Simulation summary

r2SCAN + SOC predicts that holes in CaGaO(BO3) [Ccc2] (remark: The holes are so heavy that they may hop rather than move in bands, which the calculation assumes) has a S (900 K, doping 1e+18 cm⁻³) of 884 μV/K, a S (900 K, doping 1e+19 cm⁻³) of 686 μV/K, a S (900 K, doping 1e+20 cm⁻³) of 487 μV/K and a S (900 K, doping 1e+21 cm⁻³) of 287 μV/K. r2SCAN+U + SOC gives hole-type charge carriers in CaNiF6 [R-3] (remark: The holes are so heavy that they may hop rather than move in bands, which the calculation assumes) a S (900 K, doping 1e+18 cm⁻³) of 906 μV/K, a S (900 K, doping 1e+19 cm⁻³) of 708 μV/K, a S (900 K, doping 1e+20 cm⁻³) of 509 μV/K and a S (900 K, doping 1e+21 cm⁻³) of 311 μV/K.